Formula	Space group	Case	Theory	Remark	Result
chalcopyrite CdGeAs₂	-	free holes	HSE06 + spin-orbit coupling	-	thermopower at 600 K for a doping level of 1e+18 cm⁻³ 481 μV K⁻¹; thermopower at 600 K for a doping level of 1e+19 cm⁻³ 299 μV K⁻¹; thermopower at 600 K for a doping level of 1e+20 cm⁻³ 158 μV K⁻¹; thermopower at 600 K for a doping level of 1e+21 cm⁻³ 70 μV K⁻¹
ordered Cd₀.₂Zn₀.₈Te	No. 156	mobile electrons	r2SCAN + spin-orbit coupling	-	thermopower at 600 K for a doping level of 1e+18 cm⁻³ -326 μV K⁻¹; thermopower at 600 K for a doping level of 1e+19 cm⁻³ -159 μV K⁻¹; thermopower at 600 K for a doping level of 1e+20 cm⁻³ -78 μV K⁻¹
1T-HfS₂	No. 164	free holes	r2SCAN + spin-orbit coupling	The undoped crystal's own electrons and holes change the coefficient by 10 μV/K or more up to 10¹⁸ per cm³ at 900 K, and the second set's often at heavier doping and lower temperature too. Those values hang on the gap, and on giving electrons and holes the same relaxation time. r2SCAN usually makes a gap too narrow. HSE06 gives these bands a gap of 1.84 eV	thermopower at 600 K for a doping level of 1e+18 cm⁻³ 651 μV K⁻¹; thermopower at 600 K for a doping level of 1e+19 cm⁻³ 452 μV K⁻¹; thermopower at 600 K for a doping level of 1e+20 cm⁻³ 256 μV K⁻¹; thermopower at 600 K for a doping level of 1e+21 cm⁻³ 95 μV K⁻¹
Ag₃BiS₃	No. 161	free holes	r2SCAN + spin-orbit coupling	The undoped crystal's own electrons and holes change the coefficient by 10 μV/K or more up to 10¹⁸ per cm³ at 900 K, and the second set's often at heavier doping and lower temperature too. Those values hang on the gap, and on giving electrons and holes the same relaxation time. r2SCAN usually makes a gap too narrow. HSE06 gives these bands a gap of 1.28 eV	thermopower at 600 K for a doping level of 1e+18 cm⁻³ 501 μV K⁻¹; thermopower at 600 K for a doping level of 1e+19 cm⁻³ 307 μV K⁻¹; thermopower at 600 K for a doping level of 1e+20 cm⁻³ 133 μV K⁻¹
LiYS₂	No. 166	free holes	r2SCAN + spin-orbit coupling	-	thermopower at 600 K for a doping level of 1e+18 cm⁻³ 650 μV K⁻¹; thermopower at 600 K for a doping level of 1e+19 cm⁻³ 452 μV K⁻¹; thermopower at 600 K for a doping level of 1e+20 cm⁻³ 256 μV K⁻¹; thermopower at 600 K for a doping level of 1e+21 cm⁻³ 106 μV K⁻¹
YBi2O4Br	P4/mmm	holes	r2SCAN + spin-orbit coupling	-	thermopower at 600 K for a doping level of 1e+18 cm⁻³ 686 μV K⁻¹; thermopower at 600 K for a doping level of 1e+19 cm⁻³ 488 μV K⁻¹; thermopower at 600 K for a doping level of 1e+20 cm⁻³ 295 μV K⁻¹; thermopower at 600 K for a doping level of 1e+21 cm⁻³ 132 μV K⁻¹
InGaS2	I4/mcm	electrons	HSE06 + spin-orbit coupling	-	thermopower at 600 K for a doping level of 1e+18 cm⁻³ -25 μV K⁻¹; thermopower at 600 K for a doping level of 1e+19 cm⁻³ -63 μV K⁻¹; thermopower at 600 K for a doping level of 1e+20 cm⁻³ -61 μV K⁻¹
YRhGe₂	No. 71	free holes	r2SCAN + spin-orbit coupling	The undoped crystal's own electrons and holes change the coefficient by 10 μV/K or more up to 10²¹ per cm³ at 300 K, up to 10²¹ at 600 K and up to 10²¹ at 900 K, and the second set's often at heavier doping and lower temperature too. Those values, of which some even have their sign reversed, hang on the overlap, and on giving electrons and holes the same relaxation time	thermopower at 600 K for a doping level of 1e+18 cm⁻³ -5 μV K⁻¹; thermopower at 600 K for a doping level of 1e+19 cm⁻³ -5 μV K⁻¹; thermopower at 600 K for a doping level of 1e+20 cm⁻³ -5 μV K⁻¹; thermopower at 600 K for a doping level of 1e+21 cm⁻³ -3 μV K⁻¹
BaSrTi2N4	P4mm	electrons	r2SCAN + spin-orbit coupling	The undoped crystal's own electrons and holes change the coefficient by 10 μV/K or more up to 10¹⁸ per cm³ at 900 K, and the second set's often at heavier doping and lower temperature too. Those values hang on the gap, and on giving electrons and holes the same relaxation time. r2SCAN usually makes a gap too narrow. HSE06 gives these bands a gap of 1.83 eV	thermopower at 600 K for a doping level of 1e+18 cm⁻³ -520 μV K⁻¹; thermopower at 600 K for a doping level of 1e+19 cm⁻³ -322 μV K⁻¹; thermopower at 600 K for a doping level of 1e+20 cm⁻³ -129 μV K⁻¹
CsLuW₂O₈	No. 13	mobile electrons	r2SCAN + spin-orbit coupling	The electrons are so heavy that they may hop rather than move in bands, which the calculation assumes	thermopower at 600 K for a doping level of 1e+18 cm⁻³ -755 μV K⁻¹; thermopower at 600 K for a doping level of 1e+19 cm⁻³ -557 μV K⁻¹; thermopower at 600 K for a doping level of 1e+20 cm⁻³ -358 μV K⁻¹; thermopower at 600 K for a doping level of 1e+21 cm⁻³ -155 μV K⁻¹
BaTa₆O₁₆	No. 38	free holes	HSE06 + spin-orbit coupling	-	thermopower at 600 K for a doping level of 1e+18 cm⁻³ 698 μV K⁻¹; thermopower at 600 K for a doping level of 1e+19 cm⁻³ 500 μV K⁻¹; thermopower at 600 K for a doping level of 1e+20 cm⁻³ 302 μV K⁻¹; thermopower at 600 K for a doping level of 1e+21 cm⁻³ 117 μV K⁻¹
Ba₂Cu₂S₃	No. 12	free holes	HSE06 + spin-orbit coupling	-	thermopower at 600 K for a doping level of 1e+18 cm⁻³ 683 μV K⁻¹; thermopower at 600 K for a doping level of 1e+19 cm⁻³ 485 μV K⁻¹; thermopower at 600 K for a doping level of 1e+20 cm⁻³ 290 μV K⁻¹; thermopower at 600 K for a doping level of 1e+21 cm⁻³ 126 μV K⁻¹
ordered Mg₀.₂₅Hg₀.₂₅Cd₀.₅S	No. 121	free holes	HSE06 + spin-orbit coupling	-	thermopower at 600 K for a doping level of 1e+18 cm⁻³ 701 μV K⁻¹; thermopower at 600 K for a doping level of 1e+19 cm⁻³ 503 μV K⁻¹; thermopower at 600 K for a doping level of 1e+20 cm⁻³ 309 μV K⁻¹; thermopower at 600 K for a doping level of 1e+21 cm⁻³ 135 μV K⁻¹
YAuSn	No. 186	mobile electrons	r2SCAN + spin-orbit coupling	The undoped crystal's own electrons and holes change the coefficient by 10 μV/K or more up to 10²¹ per cm³ at 300 K, up to 10²¹ at 600 K and up to 10²¹ at 900 K, and the second set's often at heavier doping and lower temperature too. Those values hang on the overlap, and on giving electrons and holes the same relaxation time. r2SCAN can close a real gap. HSE06 gives these bands no gap	thermopower at 600 K for a doping level of 1e+18 cm⁻³ -20 μV K⁻¹; thermopower at 600 K for a doping level of 1e+19 cm⁻³ -21 μV K⁻¹; thermopower at 600 K for a doping level of 1e+20 cm⁻³ -27 μV K⁻¹; thermopower at 600 K for a doping level of 1e+21 cm⁻³ -52 μV K⁻¹
Ba8PtSi2O14	C2/m	holes	HSE06 + spin-orbit coupling	The holes are so heavy that they may hop rather than move in bands, which the calculation assumes	thermopower at 600 K for a doping level of 1e+18 cm⁻³ 731 μV K⁻¹; thermopower at 600 K for a doping level of 1e+19 cm⁻³ 532 μV K⁻¹; thermopower at 600 K for a doping level of 1e+20 cm⁻³ 333 μV K⁻¹; thermopower at 600 K for a doping level of 1e+21 cm⁻³ 117 μV K⁻¹
CdZnGe2As4	I-4	holes	r2SCAN + spin-orbit coupling	The undoped crystal's own electrons and holes change the coefficient by 10 μV/K or more up to 10¹⁹ per cm³ at 600 K and up to 10¹⁹ at 900 K, and the second set's often at heavier doping and lower temperature too. Those values, of which some even have their sign reversed, hang on the gap, and on giving electrons and holes the same relaxation time. r2SCAN usually makes a gap too narrow. HSE06 gives these bands a gap of 0.69 eV	thermopower at 600 K for a doping level of 1e+18 cm⁻³ 121 μV K⁻¹; thermopower at 600 K for a doping level of 1e+19 cm⁻³ 351 μV K⁻¹; thermopower at 600 K for a doping level of 1e+20 cm⁻³ 190 μV K⁻¹; thermopower at 600 K for a doping level of 1e+21 cm⁻³ 81 μV K⁻¹
Sr₂Bi₂O₅	No. 11	free holes	r2SCAN + spin-orbit coupling	-	thermopower at 600 K for a doping level of 1e+18 cm⁻³ 722 μV K⁻¹; thermopower at 600 K for a doping level of 1e+19 cm⁻³ 524 μV K⁻¹; thermopower at 600 K for a doping level of 1e+20 cm⁻³ 327 μV K⁻¹; thermopower at 600 K for a doping level of 1e+21 cm⁻³ 145 μV K⁻¹
BaZnB₂O₅	No. 5	mobile electrons	HSE06 + spin-orbit coupling	-	thermopower at 600 K for a doping level of 1e+18 cm⁻³ -498 μV K⁻¹; thermopower at 600 K for a doping level of 1e+19 cm⁻³ -302 μV K⁻¹; thermopower at 600 K for a doping level of 1e+20 cm⁻³ -128 μV K⁻¹
CuIn₂AsTe₂	No. 119	free holes	HSE06 + spin-orbit coupling	-	thermopower at 600 K for a doping level of 1e+18 cm⁻³ 481 μV K⁻¹; thermopower at 600 K for a doping level of 1e+19 cm⁻³ 329 μV K⁻¹; thermopower at 600 K for a doping level of 1e+20 cm⁻³ 160 μV K⁻¹; thermopower at 600 K for a doping level of 1e+21 cm⁻³ 56 μV K⁻¹
HP-Bi₂O₃	-	free holes	HSE06 + spin-orbit coupling	-	thermopower at 600 K for a doping level of 1e+18 cm⁻³ 722 μV K⁻¹; thermopower at 600 K for a doping level of 1e+19 cm⁻³ 524 μV K⁻¹; thermopower at 600 K for a doping level of 1e+20 cm⁻³ 328 μV K⁻¹; thermopower at 600 K for a doping level of 1e+21 cm⁻³ 142 μV K⁻¹
Ba3Ti3O6(BO3)2	P-62m	holes	HSE06 + spin-orbit coupling	The holes are so heavy that they may hop rather than move in bands, which the calculation assumes	thermopower at 600 K for a doping level of 1e+18 cm⁻³ 814 μV K⁻¹; thermopower at 600 K for a doping level of 1e+19 cm⁻³ 615 μV K⁻¹; thermopower at 600 K for a doping level of 1e+20 cm⁻³ 417 μV K⁻¹; thermopower at 600 K for a doping level of 1e+21 cm⁻³ 218 μV K⁻¹
Ba₂SeO₅	No. 107	mobile electrons	HSE06 + spin-orbit coupling	-	thermopower at 600 K for a doping level of 1e+18 cm⁻³ -527 μV K⁻¹; thermopower at 600 K for a doping level of 1e+19 cm⁻³ -331 μV K⁻¹; thermopower at 600 K for a doping level of 1e+20 cm⁻³ -151 μV K⁻¹; thermopower at 600 K for a doping level of 1e+21 cm⁻³ -44 μV K⁻¹
SrC₂-II	No. 15	mobile electrons	HSE06 + spin-orbit coupling	-	thermopower at 600 K for a doping level of 1e+18 cm⁻³ -514 μV K⁻¹; thermopower at 600 K for a doping level of 1e+19 cm⁻³ -318 μV K⁻¹; thermopower at 600 K for a doping level of 1e+20 cm⁻³ -139 μV K⁻¹
K₂PdS₂	No. 71	mobile electrons	HSE06 + spin-orbit coupling	-	thermopower at 600 K for a doping level of 1e+18 cm⁻³ -694 μV K⁻¹; thermopower at 600 K for a doping level of 1e+19 cm⁻³ -496 μV K⁻¹; thermopower at 600 K for a doping level of 1e+20 cm⁻³ -298 μV K⁻¹; thermopower at 600 K for a doping level of 1e+21 cm⁻³ -108 μV K⁻¹